GeAs2S2Te2 [R3m] by LDA -> unit cell volume (hexagonal axes) 464.8 Å³, number of atoms in the cell 21, volume per atom 22.13 Å³
Y2CuAu [Fm-3m] by r2SCAN -> unit cell volume (Z = 4) 352.0 Å³
Fe3Ni [P63/mmc] by HSE06 (remark: not the ground state) -> conventional cell volume (8 atoms) 98.06 Å³, volume per atom 12.26 Å³
Ta2VO7 [C2] by r2SCAN+U+rVV10 -> conventional cell volume 786.0 Å³, number of formula units Z 6, volume per atom 13.10 Å³
half-Heusler NbCoSb [F-43m] by r2SCAN -> unit cell volume (Z = 4) 210.4 Å³
YAu2ScO4 [P2/m] by r2SCAN+rVV10 -> unit-cell volume 119.5 Å³, number of formula units Z 1
MgTi3C [Pm-3m] by PET-MAD-S 1.6 (machine-learned potential) -> volume of the conventional unit cell (Z = 1) 76.66 Å³
Cu2Au3Ge [Cmmm] by BEEF-vdW -> volume of the unit cell 199.2 Å³, number of formula units Z 2